r2SCAN+rVV10 predicts that zirconium(IV) selenide (R-3m) has a volume of the conventional unit cell (hexagonal axes, 9 atoms) of 237.9 Å³. rev-vdW-DF2 gives SnCdSe₂ (P4mm) a volume of the conventional unit cell of 108.9 Å³ and a number of formula units Z of 1. B3PW91 predicts that Ge₂SSe (I4₁/amd) has a volume of the conventional unit cell of 337.8 Å³ and a number of formula units Z of 4. r2SCAN+rVV10 predicts that FrCeCuTe3 (Cmcm) has a volume of the conventional unit cell (Z = 4) of 859.4 Å³.